formula & space group & theory & volume of the conventional unit cell (6 atoms) [Å³] \\
\hline
OsO2 & P42/mnm & DFT-PBEsol & 63.83 \\